DFT results

## MoSnAu$_{2}$S$_{6}$ in P1
r²SCAN+rVV10 results
conventional cell volume: 1794 Å³
number of atoms in the cell: 80

## GaInAgLa in F$\bar{4}$3m
r²SCAN+rVV10 results
conventional cell volume (16 atoms): 364.9 Å³

## SiC$_{3}$O$_{8}$ in C2
GGA-PBEsol results
conventional cell volume (24 atoms): 207.2 Å³

## Sc$_{2}$GeTe in R$\bar{3}$m
PET-MAD-S 1.6 (machine-learned potential) results
conventional cell volume (hexagonal axes, Z = 3): 280.0 Å³

## AlMo$_{2}$ in I4/mmm
DFT-LDA results
conventional cell volume: 89.10 Å³
number of formula units Z: 2

## Pb$_{2}$SeS in P4/mmm
WC results
conventional cell volume: 110.7 Å³
number of formula units Z: 1

## CsAsS2 in R3m
r²SCAN results
conventional cell volume (hexagonal axes): 1400 Å³
number of formula units Z: 9

## Ag$_{2}$H in P$\bar{3}$m1
RPBE results
conventional cell volume (Z = 1): 40.42 Å³

## GaSi5 in P-3m1
GGA-PBEsol results
conventional cell volume: 88.39 Å³
number of formula units Z: 1

## Pt$_{2}$Nb$_{3}$Ti$_{3}$ in Pmm2
MACE-MPA-0 (machine-learned potential) results
conventional cell volume (Z = 1): 134.4 Å³

## Si$_{2}$GeC in P$\bar{4}$m2
r²SCAN+rVV10 results
conventional cell volume (4 atoms): 60.26 Å³

## SnZr$_{2}$HfO$_{8}$ in P$\bar{4}$m2
GGA-PBEsol results
conventional cell volume: 133.9 Å³
number of formula units Z: 1

## Co$_{2}$Ru$_{2}$NbTi in Imm2
PET-OMat-S (machine-learned potential) results
conventional cell volume (12 atoms): 167.9 Å³

## IrAg$_{2}$F$_{6}$ in P4$_{2}$/mnm
r²SCAN results
conventional cell volume: 281.9 Å³
number of atoms in the cell: 18

## CaGe in Cmcm
SOGGA results
conventional cell volume (8 atoms): 190.9 Å³
volume per atom: 23.87 Å³

## YAgCr2O8 in I-4m2
r²SCAN results
conventional cell volume: 320.4 Å³
number of atoms in the cell: 24

## CuRbCs$_{2}$S$_{2}$ in P4$_{2}$/mnm
r²SCAN+rVV10 results
conventional cell volume: 460.1 Å³
number of atoms in the cell: 12

## MoSeTe in P6$_{3}$mc
rev-vdW-DF2 results
conventional cell volume: 136.5 Å³
number of atoms in the cell: 6

## ZrCdCu$_{2}$O$_{4}$ in P2/c
r²SCAN results
conventional cell volume: 226.6 Å³
number of atoms in the cell: 16

## SrO$_{2}$ in Cmcm
r²SCAN0 results
conventional cell volume (12 atoms): 205.7 Å³
volume per atom: 17.14 Å³

## PbSr$_{2}$F$_{6}$ in Immm
r²SCAN results
conventional cell volume: 297.9 Å³
number of formula units Z: 2

## In2Ga2Al2PN5 in C2
PET-OMat-S (machine-learned potential) results
conventional cell volume (Z = 4): 672.0 Å³
volume per atom: 14.00 Å³

## SnCdAsSb in Cc
GGA-PBEsol results
conventional cell volume: 495.0 Å³
number of atoms in the cell: 16

## In$_{2}$CaPo$_{4}$ in I422
r²SCAN results
conventional cell volume: 519.1 Å³
number of atoms in the cell: 14

## NaIrCdH6 in F-43m
r²SCAN results
conventional cell volume (Z = 4): 335.5 Å³

## Cs$_{3}$HBr$_{2}$ in P$\bar{3}$m1
r²SCAN+rVV10 results
conventional cell volume: 249.8 Å³
number of formula units Z: 1
volume per atom: 41.64 Å³

## LiSr4CuO4(CO3)2 in I-42m
r²SCAN+rVV10 results
conventional cell volume: 438.5 Å³
number of formula units Z: 2
volume per atom: 12.18 Å³

## CaBe2Ge2-type Pt$_{2}$LaGe$_{2}$
GGA-PBEsol results
conventional cell volume: 190.6 Å³
number of atoms in the cell: 10
volume per atom: 19.06 Å³

## AuAgRb$_{2}$I$_{6}$ in I4/mmm
r²SCAN+rVV10 results
conventional cell volume (Z = 2): 792.8 Å³

## PtNiRb$_{2}$F$_{6}$ in P4/mmm
r²SCAN+U results
conventional cell volume: 151.1 Å³
number of formula units Z: 1

## BiSbSe$_{2}$Te in Cm
PET-OMAD-S+D3(BJ) (machine-learned potential) results
conventional cell volume: 545.5 Å³
number of atoms in the cell: 20

## Ge$_{2}$Te$_{3}$ in P$\bar{3}$1m
vdW-DF3-opt2 results
conventional cell volume: 292.7 Å³
number of atoms in the cell: 10